Calculated properties

compound & symmetry & theory & V/N [Å3/atom] \\
\hline
La6Bi3As2Te & C2/m & r2SCAN+rVV10 & 33.5 \\
YCo4Au3O12 & Im-3 & r2SCAN+U & 9.8 \\